{"formula": "CaMgPt2Ga", "sg": "I-4m2", "xc": "r2SCAN meta-GGA", "cell volume V (Z = 2) [Å³]": 194.2, "volume per atom [Å³]": 19.42}
{"formula": "Ni17Rh2O20", "sg": "P-1", "xc": "r²SCAN+U", "cell volume [Å³]": 368.5, "number of formula units Z": 1}
{"formula": "PdTeI", "sg": "P42/mmc", "xc": "rev-vdW-DF2", "volume of the conventional unit cell (12 atoms) [Å³]": 385.2}
{"formula": "Cs3MnO3", "sg": "P-1", "xc": "r2SCAN meta-GGA", "unit cell volume (Z = 2) [Å³]": 343.0, "volume per atom [Å³]": 24.50}
{"formula": "CdAlSbSe", "sg": "R3m", "xc": "r2SCAN meta-GGA", "cell volume V (hexagonal axes) [Å³]": 348.0, "number of formula units Z": 3, "volume per atom [Å³]": 29.00}
{"formula": "Mg4RhAg", "sg": "P4/mmm", "xc": "GGA-PBEsol", "volume of the conventional unit cell (Z = 1) [Å³]": 106.7}
{"formula": "Pb4Er4HgS11", "sg": "C2/m", "xc": "GGA-PBEsol", "volume of the conventional unit cell (40 atoms) [Å³]": 954.8}
{"formula": "SiB2O5", "sg": "C2", "xc": "GGA-PBE", "cell volume [Å³]": 240.2, "number of atoms in the cell": 16}
{"formula": "YBi2O4Cl", "sg": "P4/mmm", "xc": "optB88-vdW", "volume of the unit cell (8 atoms) [Å³]": 139.0}
{"formula": "CaGa2Se2Te2", "sg": "Cccm", "xc": "GGA-PBEsol", "unit cell volume (28 atoms) [Å³]": 770.4}
{"formula": "zinc-blende CdSe", "xc": "GGA-PBEsol", "unit cell volume (Z = 4) [Å³]": 225.8, "volume per atom [Å³]": 28.23}
{"formula": "ThCl3", "sg": "P63/m", "xc": "HSE06 hybrid DFT", "unit cell volume [Å³]": 231.7, "number of atoms in the cell": 8, "volume per atom [Å³]": 28.96}
{"formula": "Li2ErCuBr6", "sg": "C2", "xc": "HSEsol", "cell volume V [Å³]": 522.6, "number of atoms in the cell": 20, "volume per atom [Å³]": 26.13}
{"formula": "Eu2Ni2Ga", "sg": "Pbam", "xc": "PBE+U", "unit cell volume [Å³]": 220.2, "number of atoms in the cell": 10, "volume per atom [Å³]": 22.02}
{"formula": "B2 CoAl", "sg": "Pm-3m", "xc": "vdW-DF-cx", "volume of the conventional unit cell [Å³]": 22.96, "number of formula units Z": 1}
{"formula": "MgYAl4", "sg": "Immm", "xc": "SG4", "unit cell volume (12 atoms) [Å³]": 233.2, "volume per atom [Å³]": 19.44}
{"formula": "Ba4H4At3Cl", "sg": "I4mm", "xc": "PET-MAD-S 1.6 (machine-learned potential)", "volume of the unit cell (Z = 2) [Å³]": 733.7}
{"formula": "Al4SbP3", "sg": "P-43m", "xc": "PET-OMat-S (machine-learned potential)", "unit cell volume [Å³]": 183.7, "number of atoms in the cell": 8}
{"formula": "GaAl5As4Sb2", "sg": "Cm", "xc": "PET-MAD-S 1.6 (machine-learned potential)", "cell volume (Z = 2) [Å³]": 601.1, "volume per atom [Å³]": 25.05}
{"formula": "In2TiAlSb2P2", "sg": "P1", "xc": "r2SCAN meta-GGA", "unit-cell volume (8 atoms) [Å³]": 222.0}
{"formula": "rock-salt ZnS", "sg": "Fm-3m", "xc": "GGA-PBE", "volume of the unit cell (8 atoms) [Å³]": 132.6}
{"formula": "AgAlTiS4", "sg": "C2", "xc": "r2SCAN meta-GGA", "conventional cell volume (Z = 6) [Å³]": 965.3}
{"formula": "Mg2ZnS2Se", "sg": "Cmc21", "xc": "PET-MAD-S 1.6+D3(BJ) (machine-learned potential)", "unit cell volume [Å³]": 537.5, "number of atoms in the cell": 24, "volume per atom [Å³]": 22.40}
{"formula": "MoRh", "sg": "Cmmm", "xc": "MACE-MPA-0 (machine-learned potential)", "cell volume V [Å³]": 59.33, "number of formula units Z": 2, "volume per atom [Å³]": 14.83}